Simulation summary

MACE-MPA-0 (machine-learned potential) run on NbP2 [I4/mmm] finished: unit cell volume (6 atoms) = 85.75 Å³